Computed values

formula & space group & case & functional & result \\
\hline
EuMg$_{2}$Ag$_{4}$ & I4/mmm & - & SevenNet-0 (machine-learned potential) & volume 21.6 Å³ per atom \\
potassium magnesium fluoride (100) [Pm$\bar{3}$m]/barium orthovanadate (01$\bar{1}$2) [R$\bar{3}$m] interface, fit 2 & - & - & r2SCAN+rVV10 & work of separation per unit area 0.681 J/m^2; smallest cross-interface atomic separation 2.02 Å; dipole potential step across the interface 1.09 eV \\
MnFe2Co3 & P4/mmm & +2.4% biaxial strain in the (110) plane & MACE-MPA-0 (machine-learned potential) & lowest q = 0 optical phonon frequency ν$_{opt}$ (minus sign if imaginary) 129.1 cm-1 \\
antiperovskite manganese copper nitride & - & - & r2SCAN meta-GGA & shear modulus of elasticity 98.6 GPa; E-modulus 237 GPa; ν 0.20; crystallographic density D$_{x}$ 6.60 g/cm³; bulk modulus of elasticity 132 GPa; universal anisotropy factor A$_{U}$ 0.06 \\
CdVPd2 & P4/mmm & - & r2SCAN meta-GGA & calculated VBM–CBM gap 0.00 eV \\
C$_{6}$H$_{2}$N$_{10}$O$_{10}$ & P2$_{1}$/c & - & HSE06 hybrid DFT & calculated VBM–CBM gap 3.80 eV \\
BaC$_{8}$ & Fddd & (001) surface, top layer Ba, then 8 C & r2SCAN meta-GGA & work function φ 2.71 eV \\
Ba$_{5}$Zn$_{2}$(BO$_{3}$)$_{4}$F$_{2}$ & C2/c & - & r2SCAN meta-GGA & formation energy relative to the convex hull 0.0 meV atom⁻¹; E$_{coh}$ 5.87 eV/atom; crystallographic density D$_{x}$ 5.00 g/cm³ \\